DFT results

AlCo3Si5 in #15; r2SCAN; incompressibility 181 GPa
Sn5As4P in I4/mmm; PET-MAD-S 1.6 (machine-learned potential); GH 36.55 GPa; Young's modulus (Voigt–Reuss–Hill average) 93.10 GPa; second-order elastic constant C11 114.6 GPa; second-order elastic constant C12 57.60 GPa; second-order elastic constant C13 33.01 GPa; second-order elastic constant C33 140.4 GPa
Rh2PrGe2 in #139; r2SCAN; ε2^inter(3 eV) 11; ε2^inter(5 eV) 8.9
TaBi2NaO6 in #146, R3-type order, 46% pairs of dissimilar atoms; HSE06; ΔHf -1.88 eV atom⁻¹
C8H14O10S2 in P21; r2SCAN+rVV10; first-neighbor distance r(H–O) 0.98 Å; first-neighbor distance r(C–H) 1.09 Å; first-neighbor distance r(C–O) 1.20 Å; first-neighbor distance r(O–S) 1.43 Å
Ba6SrCa2Zn3 in Cmm2, +1.5% biaxial strain in the (001) plane; mBEEF; average DOS within approximately ±0.4 eV of the Fermi level 1.155 states/eV per atom
W5B21 in #176; optB88-vdW (remark: in the model cell's axes, which needn't be the real crystal's); second-order elastic constant C11 599 GPa; second-order elastic constant C12 108 GPa; second-order elastic constant C13 145 GPa; second-order elastic constant C33 515 GPa; second-order elastic constant C44 249 GPa; second-order elastic constant C66 245 GPa
ZnO, zinc vacancy; HSE06; E(2+/+) - E_VBM 0.34 eV; E_CBM - E(2+/+) 2.19 eV; E(+/-) - E_VBM 0.48 eV; E_CBM - E(+/-) 2.05 eV; E(-/2-) - E_VBM 1.05 eV; E_CBM - E(-/2-) 1.47 eV
AuNi3 in #139, substitutional lithium on the nickel site (site 1 of 2), 4.17% Li doping; PBEsol; average DOS within approximately ±0.4 eV of the Fermi level 1.452 states/eV per atom; spin polarization near the Fermi level -56.62 %; maximum site-projected spin moment 0.562 μB
K4Sn3Se8 in Ccce; HSE06; computed direct band gap 2.42 eV; computed Eg^SOC 2.35 eV; computed minimum direct band gap with spin-orbit coupling 2.35 eV
Ba2YO3F in P4/nmm; r2SCAN; elastic stiffness C11 135 GPa; elastic stiffness C12 52.6 GPa; elastic stiffness C13 57.0 GPa; elastic stiffness C33 147 GPa; elastic stiffness C44 28.8 GPa; elastic stiffness C66 45.7 GPa
Rb2H2Te in C2/c; PET-OMAD-S (machine-learned potential) (remark: without LO-TO splitting); ω_max(Γ) 4078 cm⁻¹
RhCrCaP2 in #119; r2SCAN; plasma frequency 2.16 eV; root-mean-square Fermi velocity 2.67 ×10⁵ m/s; ρ0λ product 31.0 ×10⁻¹⁶ Ω m²; smallest intraband plasma frequency 1.66 eV; maximum plasma frequency 2.37 eV; resistivity–mean free path product along the best axis 24.8 ×10⁻¹⁶ Ω m²
GaAu6Zr in #12; r2SCAN; unscreened Drude plasma frequency ħω_p 3.64 eV; lowest bare plasma energy over all polarisations 2.75 eV; energy of the lowest plasmon mode 11.58 eV; plasmonic quality factor −ε1/ε2 at 633 nm 0.23; solar-weighted absorptance of an optically thick sample 38 %; T_lum (film thickness 10 nm) 19 %
ZrHf2O6 (31-1) surface in #14, against: InP; HSE06, as a correction to r2SCAN; surface HSE06 ionization potential 7.89 eV; E_vac − EC (HSE06) 2.49 eV
AgCu2Pd in #225; r2SCAN; R at λ = 450 nm 55 %; R at λ = 550 nm 61 %; R at λ = 633 nm 63 %; R at λ = 650 nm 63 %